First-principles data

With PBEsol, we obtain for WMoRu<sub>5</sub>Rh in No. 38 an elastic Debye temperature of 520.5 K.

With PBEsol, we obtain for MgPb<sub>4</sub>Se<sub>3</sub>S<sub>2</sub> in No. 71 an elastic Debye temperature of 207.6 K.

Calculations on NbRuCo<sub>2</sub> in No. 123 with BEEF-vdW yield an elastic Debye temperature of 492.0 K.

Calculations on Sr<sub>2</sub>MgBi<sub>2</sub> in No. 36 with PBEsol yield an elastic Debye temperature of 172.0 K.

With r2SCAN, we obtain for HfZrMo<sub>2</sub>Si<sub>2</sub> in No. 31 an elastic Debye temperature of 462.3 K.

Calculations on MnRh in No. 221 with PBEsol yield an elastic Debye temperature of 431.3 K.

With PBEsol, we obtain for CaPdCu<sub>2</sub> in No. 160 an elastic Debye temperature of 272.3 K.